DFT results

PBEsol gives Na3In3Se2S4 [C2/m] a static dielectric constant κ of 15.0.

r²SCAN predicts that monoclinic Na3P3O6N3H3·H2O [C2] has a static dielectric constant κ of 5.8.

r²SCAN gives orthorhombic Ag3PS4 [Pmn2_1] a static dielectric constant κ of 9.3.

r2SCAN+D4 predicts that monoclinic Sr2BiSbO6 [C2/m] has a static dielectric constant κ of 27.0.